compound  space group  method  result
orthorhombic Li<sub>2</sub>MnCl<sub>4</sub>  Cmmm  WC  volume of the conventional unit cell (14 atoms) 268.8 Å³
CsPtAlO4  Pmmn  r2SCAN+rVV10  volume of the conventional unit cell 423.1 Å³; number of atoms in the cell 28; volume per atom 15.11 Å³
tetragonal CaHfTiPt<sub>2</sub>  I-4m2  DFT (r2SCAN)  volume of the conventional unit cell (10 atoms) 214.2 Å³
monoclinic MnHgCl<sub>2</sub>  C2/m  SOGGA  volume of the conventional unit cell 198.5 Å³; number of atoms in the cell 8
Al3GaSb4  P-43m  PET-OMat-S (machine-learned potential)  volume of the conventional unit cell 241.6 Å³; number of formula units Z 1; volume per atom 30.20 Å³
tetragonal Ba<sub>2</sub>NpSbS<sub>6</sub>  P4/mmm  r2SCAN+rVV10  volume of the conventional unit cell (10 atoms) 271.2 Å³
hexagonal AgNbTe<sub>2</sub>  P6<sub>3</sub>mc  r2SCAN+rVV10  volume of the conventional unit cell (Z = 2) 198.5 Å³
tetragonal BeSiP<sub>2</sub>  I-42d  r2SCAN+rVV10  volume of the conventional unit cell 265.6 Å³; number of atoms in the cell 16; volume per atom 16.60 Å³
orthorhombic CoIn<sub>3</sub>Sb<sub>3</sub>  Fmm2  PET-OMat-S (machine-learned potential)  volume of the conventional unit cell 679.8 Å³; number of formula units Z 4
trigonal Rb<sub>3</sub>RhF<sub>6</sub>  P-3m1  SevenNet-0 (machine-learned potential)  volume of the conventional unit cell 235.5 Å³; number of atoms in the cell 10
monoclinic Cu<sub>2</sub>GeSe<sub>3</sub>  Pm  DFT (PBE)  volume of the conventional unit cell (Z = 2) 271.9 Å³; volume per atom 22.66 Å³
triclinic Be<sub>2</sub>GeSiAs<sub>3</sub>P  P1  DFT (r2SCAN)  volume of the conventional unit cell 150.2 Å³; number of atoms in the cell 8